Simulation summary

Co5Pt6Ni (space group Immm) was studied in MACE-MPA-0 (machine-learned potential), where its unit cell volume (Z = 2) equals 324.6 Å³.
Within DFT-LDA, trigonal BaNiZnCl$_{6}$ (space group #149) is found to have a unit cell volume of 215.7 Å³, a number of atoms in the cell of 9 and a volume per atom of 23.96 Å³.
Au3InSnBi (space group R3) was studied in PET-OMAD-S (machine-learned potential), where its unit cell volume (hexagonal axes, Z = 3) equals 405.6 Å³.
SrPbGeO5 (space group P-1) was studied in r²SCAN, where its unit cell volume (Z = 2) equals 229.8 Å³ and its volume per atom equals 14.36 Å³.
Within r2SCAN+rVV10, cubic antiperovskite Ca$_{3}$SnO is found to have a unit cell volume (Z = 1) of 111.5 Å³.
Within PET-MAD-S 1.6 (machine-learned potential), tetragonal ZnTiN$_{2}$ (space group #122) is found to have a unit cell volume of 191.0 Å³, a number of formula units Z of 4 and a volume per atom of 11.94 Å³.
Within SCAN, orthorhombic Nb$_{3}$Al$_{5}$ (space group #42) is found to have a unit cell volume of 533.4 Å³ and a number of formula units Z of 4.
cubic TcN (space group #221) was studied in GGA-PBE, where its unit cell volume equals 65.52 Å³ and its number of atoms in the cell equals 6.
Within r2SCAN+rVV10, monoclinic Mg(HSO$_{4}$)$_{2}$·H$_{2}$O (space group #15) is found to have a unit cell volume (64 atoms) of 638.1 Å³ and a volume per atom of 9.970 Å³.
tetragonal CuSn$_{2}$ZnO$_{4}$ (space group #107) was studied in PBE+D3, where its unit cell volume (16 atoms) equals 263.3 Å³.
Within r2SCAN+rVV10, monoclinic SiTeS (space group #9) is found to have a unit cell volume of 334.3 Å³, a number of atoms in the cell of 12 and a volume per atom of 27.86 Å³.
Within PET-OMat-S (machine-learned potential), monoclinic PtPdV$_{6}$Si$_{4}$ (space group #6) is found to have a unit cell volume of 163.5 Å³ and a number of formula units Z of 1.
tetragonal KOs$_{2}$Si$_{2}$ (space group #139) was studied in r²SCAN, where its unit cell volume (10 atoms) equals 186.2 Å³.
Within r2SCAN+rVV10, orthorhombic BaTaNiSe$_{3}$ (space group #63) is found to have a unit cell volume (Z = 4) of 526.6 Å³ and a volume per atom of 21.94 Å³.
Within AM05, tetragonal ThSbTe (space group #129) is found to have a unit cell volume (Z = 2) of 173.2 Å³.
cubic AlSb was studied in r2SCAN+rVV10, where its unit cell volume equals 233.6 Å³ and its number of formula units Z equals 4.
cubic InCl (space group #225) was studied in PET-OMat-S (machine-learned potential), where its unit cell volume (8 atoms) equals 270.3 Å³.
rhombohedral Sc$_{4}$S (space group #166) was studied in r²SCAN, where its unit cell volume (hexagonal axes, 15 atoms) equals 342.6 Å³.
Within SevenNet-l3i5 (machine-learned potential), orthorhombic KU$_{2}$Te$_{6}$ (space group #71) is found to have a unit cell volume (Z = 2) of 618.4 Å³.
Within DFT-LDA, tetragonal Ag$_{2}$CaSnS$_{4}$ (space group #121) is found to have a unit cell volume of 385.0 Å³, a number of atoms in the cell of 16 and a volume per atom of 24.06 Å³.
Within r²SCAN, monoclinic HfNb$_{5}$C$_{5}$ (space group #12) is found to have a unit cell volume of 271.5 Å³ and a number of formula units Z of 2.
orthorhombic BaLaAgTe$_{3}$ (space group #63) was studied in r²SCAN, where its unit cell volume (24 atoms) equals 840.5 Å³.
Within GAM, cubic ordered Ta$_{0.75}$Nb$_{0.25}$Ru$_{3}$ (space group #229) is found to have a unit cell volume of 470.7 Å³, a number of atoms in the cell of 32 and a volume per atom of 14.71 Å³.
hexagonal Lu$_{3}$O$_{8}$ (space group #189) was studied in HSE, where its unit cell volume equals 159.5 Å³, its number of atoms in the cell equals 11 and its volume per atom equals 14.50 Å³.
triclinic Cu$_{2}$InAlTeSe$_{3}$ (space group #1) was studied in HSE, where its unit cell volume equals 198.0 Å³ and its number of formula units Z equals 1.
Within GGA-PBEsol, rhombohedral Ta$_{5}$Ge$_{2}$C$_{3}$ (space group #166) is found to have a unit cell volume (hexagonal axes, Z = 3) of 399.5 Å³.
Within r2SCAN+rVV10, orthorhombic LaAsSe (space group #64) is found to have a unit cell volume (Z = 8) of 610.6 Å³.
orthorhombic Fr$_{4}$BiAsP$_{4}$ (space group #42) was studied in PET-MAD-S 1.6 (machine-learned potential), where its unit cell volume (Z = 4) equals 1639 Å³ and its volume per atom equals 40.98 Å³.
orthorhombic AlB$_{3}$N$_{4}$ (space group #44) was studied in PBE+D3(BJ), where its unit cell volume equals 164.5 Å³ and its number of atoms in the cell equals 16.
Within r²SCAN, orthorhombic MoB$_{2}$ (space group #59) is found to have a unit cell volume (Z = 2) of 57.09 Å³.
Within HSE, orthorhombic Sr$_{2}$Ga$_{6}$O$_{11}$ (space group #58) is found to have a unit cell volume (Z = 4) of 981.9 Å³.
orthorhombic Na$_{2}$Ta$_{2}$P$_{3}$Cl$_{3}$ (space group #38) was studied in GGA-PBE, where its unit cell volume equals 416.5 Å³ and its number of formula units Z equals 2.